Computed values

formula, space group, case, method, result
Ge1 Mg2 Ni3, P63/mmc, spin-orbit: if heavy, DFT-r2SCAN, "resistivity at 300 K of a square wire 8 nm wide in r2SCAN, with any correction for spin-orbit coupling 20.2 μΩ cm"
C24H16Cl2Cu2N2O2, P-1, -, r2SCAN+rVV10, mean electron mass 6.90 electron masses